cubic BaNbO3 / r2SCAN / unit-cell volume (5 atoms) 68.89 Å³
HfTa3Si2C6 in P3m1 / PBEsol / conventional cell volume 156.2 Å³ / number of formula units Z 1
BaTaO3 in Pm-3m / PBEsol / unit cell volume 68.07 Å³ / number of atoms in the cell 5 / volume per atom 13.61 Å³
Ti2Ta3HgF2 in Cm / r2SCAN+rVV10 / unit-cell volume (16 atoms) 252.2 Å³
ZrCuSiAs in P4/nmm / PBEsol / unit cell volume 125.9 Å³ / number of atoms in the cell 8
Cs2AuBr in R-3m / PBEsol / unit cell volume (hexagonal axes) 549.2 Å³ / number of atoms in the cell 12
Cd3Zn2Te5 in Cm / WC / unit cell volume 640.5 Å³ / number of formula units Z 2
AuGe4 in P3121 / r2SCAN / unit-cell volume 295.8 Å³ / number of atoms in the cell 15